Nb2Ta2C3 (C2/m, No. 12) by r²SCAN → absorption of a small sphere in water (400 to 700 nm) 11 μm²/μm³, absorption of a small sphere in water (700 to 1350 nm) 4.7 μm²/μm³
ZnAgCuMg (F-43m, No. 216) by r²SCAN → reflectance (450 nm) 56 %, reflectance (550 nm) 41 %, reflectance (633 nm) 85 %, reflectance (650 nm) 88 %
LiSi2N3 (Cmc21) by HSE → calculated least direct gap 6.99 eV, density 3.01 g/cm³, energy above competing phases -106 meV/atom
delafossite ScAgO2 (R-3m, No. 166), scandium vacancy, at the chemical potentials of the host's decomposition phases by r2SCAN with HSE06 band edges (remark: further charges may be stable) → formation energy with Fermi level in mid gap 1.95 eV